crystal	symmetry	method	result
Cu4 Ge1 Si3 Sr2	P-4m2	r2SCAN meta-GGA	energy above the hull (EAH) 82 meV atom⁻¹; cohesion energy 4.03 eV per atom; N(E$_{F}$) 0.37 per eV per atom; bare Sommerfeld coefficient 8.6 mJ/(mol K²); mass density 5.55 g/cm3
MgTi2Pt4Zn	R-3m	r2SCAN meta-GGA	energy above the hull (EAH) 70 meV atom⁻¹; cohesion energy 5.28 eV per atom; N(E$_{F}$) 0.63 per eV per atom; bare Sommerfeld coefficient 11.84 mJ/(mol K²); mass density 13.11 g/cm3; SOC-corrected formation energy -0.845 eV per atom
Bi1 Ir1 O6 Sr2	P2$_{1}$/c	r2SCAN meta-GGA	energy above the hull (EAH) 42 meV atom⁻¹; cohesion energy 4.91 eV per atom; N(E$_{F}$) 0.26 per eV per atom; bare Sommerfeld coefficient 6.1 mJ/(mol K²); mass density 7.82 g/cm3; SOC-corrected formation energy -1.873 eV per atom
As4 Mo5	I4/m	r2SCAN meta-GGA	energy above the hull (EAH) 0.0 meV atom⁻¹; cohesion energy 4.72 eV per atom; N(E$_{F}$) 0.41 per eV per atom; bare Sommerfeld coefficient 8.64 mJ/(mol K²); mass density 8.49 g/cm3
C3 La2 Ni5	P4/mbm	r2SCAN meta-GGA	energy above the hull (EAH) 0.0 meV atom⁻¹; cohesion energy 5.72 eV per atom; N(E$_{F}$) 0.23 per eV per atom; bare Sommerfeld coefficient 5.5 mJ/(mol K²); mass density 7.32 g/cm3
Ag2 As2 Sr1	P4/nmm	r2SCAN meta-GGA	energy above the hull (EAH) 70 meV atom⁻¹; cohesion energy 3.15 eV per atom; N(E$_{F}$) 0.34 per eV per atom; bare Sommerfeld coefficient 4.05 mJ/(mol K²); mass density 6.76 g/cm3
Cu2 La1 Pd10	Fmmm	r2SCAN meta-GGA	energy above the hull (EAH) 18 meV atom⁻¹; cohesion energy 4.35 eV per atom; N(E$_{F}$) 0.90 per eV per atom; bare Sommerfeld coefficient 27.6 mJ/(mol K²); mass density 10.66 g/cm3
Hf1 N5 Y4	I4	r2SCAN meta-GGA	energy above the hull (EAH) 12 meV atom⁻¹; cohesion energy 6.65 eV per atom; N(E$_{F}$) 0.14 per eV per atom; bare Sommerfeld coefficient 3.3 mJ/(mol K²); mass density 7.22 g/cm3; SOC-corrected formation energy -1.966 eV per atom
Au1 Co1 Zn2	P4/mmm	r2SCAN meta-GGA	energy above the hull (EAH) 53 meV atom⁻¹; cohesion energy 2.87 eV per atom; N(E$_{F}$) 0.30 per eV per atom; bare Sommerfeld coefficient 2.84 mJ/(mol K²); mass density 11.66 g/cm3; SOC-corrected formation energy -0.100 eV per atom
Ba2 Dy1 O6 Re1	Fm-3m	r2SCAN meta-GGA	energy above the hull (EAH) 0.0 meV atom⁻¹; N(E$_{F}$) 0.41 per eV per atom; bare Sommerfeld coefficient 9.7 mJ/(mol K²); mass density 8.12 g/cm3; total magnetic moment without the 4f contribution 0.00 μB per formula unit; SOC-corrected formation energy -2.924 eV per atom
Ga2 La1 Mg1 Pt4	R-3m	r2SCAN meta-GGA	energy above the hull (EAH) 66 meV atom⁻¹; cohesion energy 5.18 eV per atom; N(E$_{F}$) 0.36 per eV per atom; bare Sommerfeld coefficient 6.88 mJ/(mol K²); mass density 12.54 g/cm3; SOC-corrected formation energy -0.885 eV per atom
Pd12InGa3	P4/mmm	r2SCAN meta-GGA	energy above the hull (EAH) 56 meV atom⁻¹; cohesion energy 4.21 eV per atom; N(E$_{F}$) 0.78 per eV per atom; bare Sommerfeld coefficient 29.3 mJ/(mol K²); mass density 11.08 g/cm3
Au1 Ba2 Zn1	P4/mmm	r2SCAN meta-GGA	energy above the hull (EAH) 50 meV atom⁻¹; cohesion energy 2.69 eV per atom; N(E$_{F}$) 1.10 per eV per atom; bare Sommerfeld coefficient 10.36 mJ/(mol K²); mass density 6.80 g/cm3; SOC-corrected formation energy -0.442 eV per atom
Ba2 O6 Pd1 Rh1	C2/m	r2SCAN meta-GGA	energy above the hull (EAH) 51 meV atom⁻¹; cohesion energy 4.78 eV per atom; N(E$_{F}$) 0.42 per eV per atom; bare Sommerfeld coefficient 9.9 mJ/(mol K²); mass density 6.97 g/cm3
Hf3 N6 Ta1 Zr2	C2/m	r2SCAN meta-GGA	energy above the hull (EAH) 101 meV atom⁻¹; cohesion energy 7.35 eV per atom; N(E$_{F}$) 0.33 per eV per atom; bare Sommerfeld coefficient 9.2 mJ/(mol K²); mass density 11.75 g/cm3; SOC-corrected formation energy -1.754 eV per atom
YCu3O4	Pm-3n	r2SCAN+U	energy above the hull (EAH) 89 meV atom⁻¹; N(E$_{F}$) 0.22 per eV per atom; bare Sommerfeld coefficient 4.16 mJ/(mol K²); mass density 6.46 g/cm3
KAu4Sn2	I-4c2	r2SCAN meta-GGA	energy above the hull (EAH) 23 meV atom⁻¹; cohesion energy 3.24 eV per atom; N(E$_{F}$) 0.30 per eV per atom; bare Sommerfeld coefficient 4.97 mJ/(mol K²); mass density 10.68 g/cm3; SOC-corrected formation energy -0.229 eV per atom
Y4Pd12In	Im-3m	r2SCAN meta-GGA	energy above the hull (EAH) 23 meV atom⁻¹; cohesion energy 4.85 eV per atom; N(E$_{F}$) 0.17 per eV per atom; bare Sommerfeld coefficient 7.0 mJ/(mol K²); mass density 9.47 g/cm3
Y3Co13B2	P6/mmm	r2SCAN meta-GGA	energy above the hull (EAH) 52 meV atom⁻¹; cohesion energy 4.95 eV per atom; N(E$_{F}$) 0.91 per eV per atom; bare Sommerfeld coefficient 38.5 mJ/(mol K²); mass density 7.60 g/cm3
Nd1 Sc1 Si1	I4/mmm	r2SCAN meta-GGA	energy above the hull (EAH) 0.0 meV atom⁻¹; N(E$_{F}$) 0.51 per eV per atom; bare Sommerfeld coefficient 3.63 mJ/(mol K²); mass density 4.91 g/cm3; total magnetic moment without the 4f contribution 0.99 μB per formula unit
Al9 Fe3 Mg1	C2/m	r2SCAN meta-GGA	energy above the hull (EAH) 40 meV atom⁻¹; cohesion energy 3.86 eV per atom; N(E$_{F}$) 0.37 per eV per atom; bare Sommerfeld coefficient 11.4 mJ/(mol K²); mass density 3.77 g/cm3
Hf2MnFe	Fm-3m	r2SCAN meta-GGA	energy above the hull (EAH) 115 meV atom⁻¹; cohesion energy 5.21 eV per atom; N(E$_{F}$) 1.03 per eV per atom; bare Sommerfeld coefficient 9.72 mJ/(mol K²); mass density 11.35 g/cm3; SOC-corrected formation energy -0.066 eV per atom
Nb1 Pt6 Rh5	Immm	r2SCAN meta-GGA	energy above the hull (EAH) 50 meV atom⁻¹; cohesion energy 5.90 eV per atom; N(E$_{F}$) 1.23 per eV per atom; bare Sommerfeld coefficient 34.8 mJ/(mol K²); mass density 16.66 g/cm3; SOC-corrected formation energy -0.253 eV per atom
Ga2 Ir2 Mg1	P4/mbm	r2SCAN meta-GGA	energy above the hull (EAH) 33 meV atom⁻¹; cohesion energy 4.83 eV per atom; N(E$_{F}$) 0.22 per eV per atom; bare Sommerfeld coefficient 2.60 mJ/(mol K²); mass density 11.92 g/cm3; SOC-corrected formation energy -0.475 eV per atom
Al1 Cu2 Te4 Tl1	I-42m	r2SCAN+rVV10	energy above the hull (EAH) 44 meV atom⁻¹; cohesion energy 3.31 eV per atom; N(E$_{F}$) 0.04 per eV per atom; bare Sommerfeld coefficient 0.72 mJ/(mol K²); mass density 6.25 g/cm3; SOC-corrected formation energy -0.258 eV per atom
Ru2 Sc1 Si1	P4/mmm	r2SCAN meta-GGA	energy above the hull (EAH) 30 meV atom⁻¹; cohesion energy 6.04 eV per atom; N(E$_{F}$) 0.44 per eV per atom; bare Sommerfeld coefficient 4.16 mJ/(mol K²); mass density 8.16 g/cm3
PdAu2In4	R-3m	r2SCAN meta-GGA	energy above the hull (EAH) 38 meV atom⁻¹; cohesion energy 3.28 eV per atom; N(E$_{F}$) 0.38 per eV per atom; bare Sommerfeld coefficient 6.37 mJ/(mol K²); mass density 10.2 g/cm3; SOC-corrected formation energy -0.358 eV per atom
HfCu3	Pmmn	r2SCAN meta-GGA	energy above the hull (EAH) 35 meV atom⁻¹; cohesion energy 4.65 eV per atom; N(E$_{F}$) 0.49 per eV per atom; bare Sommerfeld coefficient 4.64 mJ/(mol K²); mass density 11.05 g/cm3; SOC-corrected formation energy -0.138 eV per atom
Bi4 Sn1 Sr1	C2/m	r2SCAN+rVV10	energy above the hull (EAH) 121 meV atom⁻¹; cohesion energy 2.84 eV per atom; N(E$_{F}$) 0.34 per eV per atom; bare Sommerfeld coefficient 4.80 mJ/(mol K²); mass density 8.57 g/cm3; SOC-corrected formation energy -0.240 eV per atom
Ag1 Sc6 Te2	Pnma	r2SCAN meta-GGA	energy above the hull (EAH) 6 meV atom⁻¹; cohesion energy 4.18 eV per atom; N(E$_{F}$) 0.83 per eV per atom; bare Sommerfeld coefficient 17.73 mJ/(mol K²); mass density 4.95 g/cm3; SOC-corrected formation energy -0.672 eV per atom
As2 N1 Ni2 Sr2	C2/m	r2SCAN meta-GGA	energy above the hull (EAH) 27 meV atom⁻¹; cohesion energy 4.11 eV per atom; N(E$_{F}$) 0.56 per eV per atom; bare Sommerfeld coefficient 9.24 mJ/(mol K²); mass density 5.74 g/cm3
Sb1 Sc2 Se1	P-6m2	r2SCAN meta-GGA	energy above the hull (EAH) 44 meV atom⁻¹; cohesion energy 4.73 eV per atom; N(E$_{F}$) 0.45 per eV per atom; bare Sommerfeld coefficient 4.28 mJ/(mol K²); mass density 5.15 g/cm3; SOC-corrected formation energy -1.449 eV per atom